| Compound | Symmetry | Case | Functional | Remark | Formation energy with Fermi level at valence band top (charge 0) [eV] |
|---|---|---|---|---|---|
| KNd(SO4)2·H2O | #14 | K self-interstitial, in the growth that favours it most | r²SCAN with HSE06 band edges | further charges may be stable | 2.92 |